Computed values

formula	symmetry	system	theory	remark	result	expt.
LaRuAsO	#129	-	PBEsol+DMFT	-	electronic specific heat coefficient C_el/T 2.964 mJ/(mol K²)	-
FeNiPt4	#65	-	r2SCAN	-	E_hull 0.0 meV atom⁻¹; energy of cohesion 5.60 eV/atom; N(E_F) 0.53 per eV per atom; bare electronic specific heat coefficient γ 7.44 mJ/(mol K²); crystal density 17.55 g/cm^3; formation enthalpy with spin-orbit coupling -0.244 eV/atom	-
infinite-layer SrCuO2	-	[100] axis strained uniaxially by +2.25%	PBEsol+DMFT	-	electronic specific heat coefficient C_el/T 2.712 mJ/(mol K²)	-
B2 CaTl	-	-	r2SCAN	-	E_hull 0.0 meV atom⁻¹; energy of cohesion 2.61 eV/atom; N(E_F) 0.45 per eV per atom; bare electronic specific heat coefficient γ 2.10 mJ/(mol K²); crystal density 7.08 g/cm^3; formation enthalpy with spin-orbit coupling -0.580 eV/atom	formation enthalpy -163.2 kJ/mol
Pb8Zn(BO3)6	R-3	-	r2SCAN	-	Cv (T = 50 K) 191 J/(mol K); Cv (T = 100 K) 340 J/(mol K); Cv (T = 200 K) 492 J/(mol K); Cv (T = 298 K) 584 J/(mol K); Cv (T = 600 K) 723 J/(mol K); Cv (T = 1000 K) 782 J/(mol K)	-
Sc4SiSe2	#63	-	r2SCAN	-	E_hull 89 meV atom⁻¹; energy of cohesion 4.96 eV/atom; N(E_F) 0.63 per eV per atom; bare electronic specific heat coefficient γ 10.43 mJ/(mol K²); crystal density 4.12 g/cm^3	-
Nb3WCN2	Imm2	-	PBEsol+DMFT	-	electronic specific heat coefficient C_el/T 6.440 mJ/(mol K²)	-
Y2NiPtAl4	#38	-	r2SCAN	-	E_hull 10 meV atom⁻¹; energy of cohesion 4.99 eV/atom; N(E_F) 0.35 per eV per atom; bare electronic specific heat coefficient γ 6.64 mJ/(mol K²); crystal density 6.07 g/cm^3; formation enthalpy with spin-orbit coupling -0.868 eV/atom	-
BaPtAl2	R-3m	-	r2SCAN	-	E_hull 53 meV atom⁻¹; energy of cohesion 4.53 eV/atom; N(E_F) 0.55 per eV per atom; bare electronic specific heat coefficient γ 5.16 mJ/(mol K²); crystal density 6.42 g/cm^3; formation enthalpy with spin-orbit coupling -0.799 eV/atom	-
Hf4MnFe3	#123	-	PBEsol+DMFT	-	electronic specific heat coefficient C_el/T 18.328 mJ/(mol K²)	-
MgZn3Te4	#121	-	first-order quasi-harmonic phonons in HSE06 (with r2SCAN's k-mesh correction)	-	HSE06 direction-averaged linear CTE at 300 K 8.3 ×10⁻⁶ K⁻¹; HSE06 average coefficient of linear thermal expansion between 300 and 1000 K 8.7 ×10⁻⁶ K⁻¹; mode-averaged Gruneisen parameter ⟨γ⟩ from HSE06 at T = 300 K 0.83; (∂P/∂T)_V at 300 K (HSE06) 1.09 MPa/K; B_Reuss at 300 K from HSE06 43.2 GPa; constant-pressure heat capacity C_p at 300 K (HSE06) 192.8 J/(mol K)	-
Ti4C	#12	-	PET-MAD, harmonic, on a structure that the potential relaxed and DFT didn't	-	first phononic band gap edge ratio from a machine-learned interatomic potential (upper/lower, 1 when there is no gap) 1.34; MLIP zero-point energy E_ZPE 53.0 meV atom⁻¹; vibrational contribution to the entropy at T = 298 K (ML potential) 120.0 J/(mol K)	-
Pd3Te8	#148	-	r2SCAN+rVV10	-	E_hull 33 meV atom⁻¹; energy of cohesion 3.29 eV/atom; N(E_F) 0.47 per eV per atom; bare electronic specific heat coefficient γ 12.1 mJ/(mol K²); crystal density 8.04 g/cm^3; formation enthalpy with spin-orbit coupling -0.248 eV/atom	-
ScZrGa	#107	-	r2SCAN	-	E_hull 120 meV atom⁻¹; energy of cohesion 4.60 eV/atom; N(E_F) 0.64 per eV per atom; bare electronic specific heat coefficient γ 4.53 mJ/(mol K²); crystal density 5.55 g/cm^3	-
La2MgZn4Ga3	#115	-	r2SCAN	-	E_hull 8 meV atom⁻¹; energy of cohesion 2.92 eV/atom; N(E_F) 0.33 per eV per atom; bare electronic specific heat coefficient γ 7.8 mJ/(mol K²); crystal density 6.37 g/cm^3	-
LuInN2	I41/amd	-	PBEsol	-	S(298.15 K) 99.12 J/(mol K)	-
HfCu2Zn2	#59	-	r2SCAN	-	E_hull 77 meV atom⁻¹; energy of cohesion 3.56 eV/atom; N(E_F) 0.40 per eV per atom; bare electronic specific heat coefficient γ 4.70 mJ/(mol K²); crystal density 9.95 g/cm^3; formation enthalpy with spin-orbit coupling -0.137 eV/atom	-
GeV4Se4S4	#216	-	r2SCAN	-	Cv (T = 50 K) 64 J/(mol K); Cv (T = 100 K) 168 J/(mol K); Cv (T = 200 K) 263 J/(mol K); Cv (T = 298 K) 292 J/(mol K); Cv (T = 600 K) 316 J/(mol K); Cv (T = 1000 K) 321 J/(mol K)	-
Ca2Ag3Ge	#69	-	r2SCAN	-	E_hull 73 meV atom⁻¹; energy of cohesion 3.11 eV/atom; N(E_F) 0.36 per eV per atom; bare electronic specific heat coefficient γ 5.10 mJ/(mol K²); crystal density 5.76 g/cm^3	-
TiNiSb	#129	-	PBEsol+DMFT	-	electronic specific heat coefficient C_el/T 5.262 mJ/(mol K²)	-
Ba3SrSi2	#26	-	r2SCAN	-	Cv (T = 50 K) 79.2 J/(mol K); Cv (T = 100 K) 120.0 J/(mol K); Cv (T = 200 K) 140.4 J/(mol K); Cv (T = 298 K) 145.2 J/(mol K); Cv (T = 600 K) 148.8 J/(mol K); Cv (T = 1000 K) 149.4 J/(mol K)	-
Co2PtNi6	#12	-	PBEsol+DMFT	-	electronic specific heat coefficient C_el/T 173.25 mJ/(mol K²)	-
Ni3N	#182	[11-20] axis strained uniaxially by -1%	PBEsol+DMFT	-	electronic specific heat coefficient C_el/T 8.052 mJ/(mol K²)	-
amorphous La63Ti37 oxide	-	-	r2SCAN+rVV10	a learned potential made the glass	phonon contribution to the entropy at 300 K 2.75 k_B per atom; vibrational zero-point energy 59.9 meV atom⁻¹	-